Simulation summary

Calculations on ZrTiBi (Cmcm) with r2SCAN yield a plasma energy of 2.38 eV, a root-mean-square Fermi velocity of 3.12 ×10⁵ m/s, a ρ_0λ product of 30.1 ×10⁻¹⁶ Ω m², a lowest plasma frequency ω_p of 1.93 eV, a plasma frequency along the direction where it is highest of 2.90 eV and a resistivity–mean free path product along the best axis of 22.2 ×10⁻¹⁶ Ω m².
With r2SCAN, we obtain for Hf₃PtCu₂ (P3̄m1) a plasma energy of 3.28 eV, a root-mean-square Fermi velocity of 2.95 ×10⁵ m/s, a ρ_0λ product of 14.6 ×10⁻¹⁶ Ω m², a lowest plasma frequency ω_p of 2.86 eV, a plasma frequency along the direction where it is highest of 3.47 eV and a resistivity–mean free path product along the best axis of 13.3 ×10⁻¹⁶ Ω m².
Calculations on B2 NiGa with r2SCAN yield a plasma energy of 7.42 eV, a root-mean-square Fermi velocity of 7.90 ×10⁵ m/s and a ρ_0λ product of 7.13 ×10⁻¹⁶ Ω m².
With r2SCAN, we obtain for Pd₂Pt₅Cu (I4/mmm) a plasma energy of 5.45 eV, a root-mean-square Fermi velocity of 4.07 ×10⁵ m/s, a ρ_0λ product of 7.84 ×10⁻¹⁶ Ω m², a lowest plasma frequency ω_p of 4.85 eV, a plasma frequency along the direction where it is highest of 5.73 eV and a resistivity–mean free path product along the best axis of 7.11 ×10⁻¹⁶ Ω m².
With r²SCAN+rVV10, we obtain for Sr₈PtBi₅ (I4̄) a plasma energy of 1.21 eV, a root-mean-square Fermi velocity of 1.75 ×10⁵ m/s, a ρ_0λ product of 64.2 ×10⁻¹⁶ Ω m², a lowest plasma frequency ω_p of 1.07 eV, a plasma frequency along the direction where it is highest of 1.27 eV and a resistivity–mean free path product along the best axis of 59.7 ×10⁻¹⁶ Ω m².
With r2SCAN, we obtain for Sc4AuCSb (Cmcm) a plasma energy of 1.54 eV, a root-mean-square Fermi velocity of 1.99 ×10⁵ m/s, a ρ_0λ product of 46.0 ×10⁻¹⁶ Ω m², a lowest plasma frequency ω_p of 1.50 eV, a plasma frequency along the direction where it is highest of 1.62 eV and a resistivity–mean free path product along the best axis of 44.1 ×10⁻¹⁶ Ω m².
With r2SCAN, we obtain for Mn9Fe4Ga11 (Cmmm) a plasma energy of 1.81 eV, a root-mean-square Fermi velocity of 1.80 ×10⁵ m/s, a ρ_0λ product of 30.2 ×10⁻¹⁶ Ω m², a lowest plasma frequency ω_p of 1.55 eV, a plasma frequency along the direction where it is highest of 1.98 eV and a resistivity–mean free path product along the best axis of 24.2 ×10⁻¹⁶ Ω m².
Calculations on Ca₅Al₂ (R3̄m) with r2SCAN yield a plasma energy of 1.13 eV, a root-mean-square Fermi velocity of 2.62 ×10⁵ m/s, a ρ_0λ product of 125 ×10⁻¹⁶ Ω m², a lowest plasma frequency ω_p of 1.00 eV, a plasma frequency along the direction where it is highest of 1.19 eV and a resistivity–mean free path product along the best axis of 123 ×10⁻¹⁶ Ω m².
Calculations on Sc₅Zn₄Al (P4/mmm) with r2SCAN yield a plasma energy of 3.79 eV, a root-mean-square Fermi velocity of 3.94 ×10⁵ m/s, a ρ_0λ product of 14.8 ×10⁻¹⁶ Ω m², a lowest plasma frequency ω_p of 3.39 eV, a plasma frequency along the direction where it is highest of 3.97 eV and a resistivity–mean free path product along the best axis of 13.1 ×10⁻¹⁶ Ω m².
With r2SCAN, we obtain for Y5AlS4 (I4/m) a plasma energy of 3.74 eV, a root-mean-square Fermi velocity of 6.42 ×10⁵ m/s, a ρ_0λ product of 23.0 ×10⁻¹⁶ Ω m², a lowest plasma frequency ω_p of 3.45 eV, a plasma frequency along the direction where it is highest of 4.28 eV and a resistivity–mean free path product along the best axis of 18.1 ×10⁻¹⁶ Ω m².
Calculations on YbB2 (P6/mmm) with r2SCAN yield a plasma energy of 3.16 eV, a root-mean-square Fermi velocity of 1.59 ×10⁵ m/s, a ρ_0λ product of 11.4 ×10⁻¹⁶ Ω m², a lowest plasma frequency ω_p of 3.06 eV, a plasma frequency along the direction where it is highest of 3.21 eV and a resistivity–mean free path product along the best axis of 10.1 ×10⁻¹⁶ Ω m².
Calculations on Zr₅Si (Cmmm) with r2SCAN yield a plasma energy of 3.70 eV, a root-mean-square Fermi velocity of 2.76 ×10⁵ m/s, a ρ_0λ product of 11.5 ×10⁻¹⁶ Ω m², a lowest plasma frequency ω_p of 2.22 eV, a plasma frequency along the direction where it is highest of 4.36 eV and a resistivity–mean free path product along the best axis of 8.78 ×10⁻¹⁶ Ω m².